DFT results

Crystal & Symmetry & Method & Result \\
\hline
Pb2Sb2O7 & Ima2 & HSE06 & heat of formation -1.3 eV atom⁻¹ \\
Ag2InGaTe4 & I-42m & r2SCAN+rVV10 & first moment of the normalized silver partial phonon density of states 82 1/cm; first moment of the normalized indium partial phonon density of states 111 1/cm; first moment of the normalized gallium partial phonon density of states 156 1/cm; first moment of the normalized tellurium partial phonon density of states 110 1/cm \\